Simulation summary

CuLa3SiS7 [#173], copper-on-silicon antisite (CuSi), in the growth that favours it most by r2SCAN with HSE06 band edges -> ΔE_f(q = 0) with the Fermi energy at the VBM 1.55 eV, ΔE_f(q = -2) with the Fermi energy at the VBM 3.45 eV, ΔE_f(q = -3) with the Fermi energy at the VBM 5.12 eV